Sr₇GeN₆ (space group Pbcn), C(N) center, position 8d, fractional coordinates 0.04, 0.4, 0.36, host decomposition products as chemical reservoirs
functional: r2SCAN with HSE06 band edges
formation energy with Fermi level in mid gap: 3.83 eV

HfSnPtS₆, Sb(Pt) center in a sheet, substituted fraction x = 1/4
functional: HSE12
remark: doubtful
net spin moment of the cell: 1 μB

AgCuPtS2 (space group I4/mmm)
functional: r2SCAN+rVV10
energy of formation: -0.07 eV/atom

Au₂AgZn (space group P4/mmm)
functional: DFT (LDA)
density of states within about 0.2 eV of the Fermi level: 0.252 states/eV per atom